First-principles data

compound; space group; case; theory; result
KReBr6; No. 148; -; PET-OMat-S (machine-learned potential); "Hill-averaged shear modulus G_H 2.84 GPa; isotropic Young's modulus in the Voigt–Reuss–Hill (VRH) scheme 7.57 GPa; C11 11.70 GPa; C12 5.53 GPa; C13 4.88 GPa; C33 13.15 GPa"
PbSnTe2; No. 123; -; r²SCAN; "Hill-averaged shear modulus G_H 28.12 GPa; isotropic Young's modulus in the Voigt–Reuss–Hill (VRH) scheme 69.34 GPa; C11 79.14 GPa; C12 45.87 GPa; C13 4.77 GPa"
Cd3Pt4Zn; I4/mmm; -; PET-OMAD-S (machine-learned potential); "Hill-averaged shear modulus G_H 52.52 GPa; isotropic Young's modulus in the Voigt–Reuss–Hill (VRH) scheme 142.4 GPa; C11 214.2 GPa; C12 130.4 GPa; C13 145.3 GPa; C33 213.5 GPa"
ZrCuGa2; No. 129; -; MACE-MPA-0 (machine-learned potential); "Hill-averaged shear modulus G_H 53.36 GPa; isotropic Young's modulus in the Voigt–Reuss–Hill (VRH) scheme 137.1 GPa; C11 182.9 GPa; C12 89.07 GPa; C13 76.54 GPa; C33 127.4 GPa"
Mo2Co3Ni; No. 187; -; PET-OMat-S (machine-learned potential); "Hill-averaged shear modulus G_H 61.14 GPa; isotropic Young's modulus in the Voigt–Reuss–Hill (VRH) scheme 166.6 GPa; C11 263.4 GPa; C12 190.9 GPa; C13 141.9 GPa; C33 347.7 GPa"
Cs2Li2PtO4; No. 12; -; SevenNet-0 (machine-learned potential); "Hill-averaged shear modulus G_H 24.74 GPa; isotropic Young's modulus in the Voigt–Reuss–Hill (VRH) scheme 64.88 GPa; Hill-averaged Poisson ratio 0.311; polycrystalline longitudinal elastic wave velocity v_l 3.689 km s⁻¹; transverse elastic wave velocity in the polycrystal 1.931 km s⁻¹; Debye temperature from elastic wave velocities 260.9 K"
ZnGa2GeO6; No. 164; -; LDA; "Hill-averaged shear modulus G_H 48.90 GPa; isotropic Young's modulus in the Voigt–Reuss–Hill (VRH) scheme 126.5 GPa; C11 270.8 GPa; C12 125.2 GPa; C13 51.09 GPa; C33 91.89 GPa"
Pb3GeSe4; No. 166; -; PET-OMAD-S (machine-learned potential); "Hill-averaged shear modulus G_H 24.75 GPa; isotropic Young's modulus in the Voigt–Reuss–Hill (VRH) scheme 64.00 GPa; C11 82.67 GPa; C12 25.82 GPa; C13 43.83 GPa; C33 71.25 GPa"
MoNi7; No. 225; -; MACE-MPA-0 (machine-learned potential); "Hill-averaged shear modulus G_H 88.55 GPa; isotropic Young's modulus in the Voigt–Reuss–Hill (VRH) scheme 234.3 GPa; C11 291.9 GPa; C12 185.0 GPa; C44 124.2 GPa; Hill-averaged Poisson ratio 0.323"
KRbAgRhF6; No. 216; -; WC; "Hill-averaged shear modulus G_H 12.03 GPa; isotropic Young's modulus in the Voigt–Reuss–Hill (VRH) scheme 33.62 GPa; frequency of the highest optical mode at Γ in the computed cell 514.3 cm⁻¹; Hill-averaged Poisson ratio 0.398; polycrystalline longitudinal elastic wave velocity v_l 3.908 km s⁻¹; transverse elastic wave velocity in the polycrystal 1.611 km s⁻¹"
XeBr4; No. 87; 4 GPa; r2SCAN+D3(BJ); "Hill-averaged shear modulus G_H 10.27 GPa; isotropic Young's modulus in the Voigt–Reuss–Hill (VRH) scheme 26.77 GPa; C11 52.08 GPa; C12 8.67 GPa; C13 7.21 GPa"
Mn7P4; P-6m2; -; PET-OMat-S (machine-learned potential); "Hill-averaged shear modulus G_H 89.09 GPa; isotropic Young's modulus in the Voigt–Reuss–Hill (VRH) scheme 224.5 GPa; C11 285.3 GPa; C12 106.7 GPa; C13 107.2 GPa; C33 207.3 GPa"
Ba2SrCaO4; No. 10; -; PET-MAD-S 1.6+D3(BJ) (machine-learned potential); "Hill-averaged shear modulus G_H 50.91 GPa; isotropic Young's modulus in the Voigt–Reuss–Hill (VRH) scheme 127.4 GPa; Hill-averaged Poisson ratio 0.251; polycrystalline longitudinal elastic wave velocity v_l 5.345 km s⁻¹; transverse elastic wave velocity in the polycrystal 3.082 km s⁻¹; Debye temperature from elastic wave velocities 388.3 K"
Mo10CuNiAl4; No. 121; -; SevenNet-0 (machine-learned potential); "Hill-averaged shear modulus G_H 71.19 GPa; isotropic Young's modulus in the Voigt–Reuss–Hill (VRH) scheme 192.1 GPa; C11 297.3 GPa; C12 205.1 GPa; C13 130.2 GPa; C33 387.9 GPa"
In2BiTe; No. 63; -; PET-OMat-S (machine-learned potential); "Hill-averaged shear modulus G_H 11.75 GPa; isotropic Young's modulus in the Voigt–Reuss–Hill (VRH) scheme 31.60 GPa; Hill-averaged Poisson ratio 0.345; polycrystalline longitudinal elastic wave velocity v_l 2.694 km s⁻¹; transverse elastic wave velocity in the polycrystal 1.310 km s⁻¹; Debye temperature from elastic wave velocities 134.8 K"
ZrTa3C3Si; No. 160; -; MACE-MPA-0 (machine-learned potential); "Hill-averaged shear modulus G_H 94.03 GPa; isotropic Young's modulus in the Voigt–Reuss–Hill (VRH) scheme 247.7 GPa; C11 410.4 GPa; C12 152.2 GPa; C13 159.3 GPa; C33 294.5 GPa"
TaRh2Al; No. 139; -; MACE-MPA-0 (machine-learned potential); "Hill-averaged shear modulus G_H 72.84 GPa; isotropic Young's modulus in the Voigt–Reuss–Hill (VRH) scheme 198.5 GPa; C11 290.1 GPa; C12 222.8 GPa; C13 201.9 GPa; C33 333.4 GPa"
VAg3; No. 194; -; SevenNet-0 (machine-learned potential); "Hill-averaged shear modulus G_H 29.85 GPa; isotropic Young's modulus in the Voigt–Reuss–Hill (VRH) scheme 81.80 GPa; Hill-averaged Poisson ratio 0.370; polycrystalline longitudinal elastic wave velocity v_l 4.000 km s⁻¹; transverse elastic wave velocity in the polycrystal 1.815 km s⁻¹; Debye temperature from elastic wave velocities 236.2 K"
CdHg3SeS2Te; No. 8; -; PET-MAD-S 1.6 (machine-learned potential); "Hill-averaged shear modulus G_H 12.43 GPa; isotropic Young's modulus in the Voigt–Reuss–Hill (VRH) scheme 34.32 GPa; frequency of the highest optical mode at Γ in the computed cell 247.4 cm⁻¹; energy relative to the composition-weighted average of CdHg3Se3Te and CdHg3S3Te in their R3m forms 2.073 meV/atom; Hill-averaged Poisson ratio 0.381; polycrystalline longitudinal elastic wave velocity v_l 3.029 km s⁻¹"
BaLa3; No. 166; -; PET-OMAD-S (machine-learned potential); "Hill-averaged shear modulus G_H 3.85 GPa; isotropic Young's modulus in the Voigt–Reuss–Hill (VRH) scheme 10.77 GPa; C11 28.16 GPa; C12 17.56 GPa; C13 10.39 GPa; C33 26.78 GPa"
AgCu3; Imma; -; EAM (force field); "Hill-averaged shear modulus G_H 43.67 GPa; isotropic Young's modulus in the Voigt–Reuss–Hill (VRH) scheme 118.7 GPa; Hill-averaged Poisson ratio 0.359; polycrystalline longitudinal elastic wave velocity v_l 4.609 km s⁻¹; transverse elastic wave velocity in the polycrystal 2.161 km s⁻¹; Debye temperature from elastic wave velocities 306.1 K"
AgHg2I5; No. 1; -; MACE-MPA-0+D3(BJ) (machine-learned potential); "Hill-averaged shear modulus G_H 4.83 GPa; isotropic Young's modulus in the Voigt–Reuss–Hill (VRH) scheme 12.53 GPa; Hill-averaged Poisson ratio 0.299; polycrystalline longitudinal elastic wave velocity v_l 1.662 km s⁻¹; transverse elastic wave velocity in the polycrystal 0.890 km s⁻¹; Debye temperature from elastic wave velocities 87.31 K"